Formula, Space group, Method, Remark, Energy of mixing from LiF and KF in the Fm-3m structure [meV/atom]
KLi₃F₄, No. 221, r2SCAN, doubtful: the cell and its end members may not have kept one structure, 337.7